DFT results

crystal & space group & method & hyperbolic bandwidth [eV] & mean interband ε″ (800–2500 nm) \\
\hline
hexagonal SrAlGe & P$\bar{6}$m2 & r²SCAN & 0.10 & 8.1 \\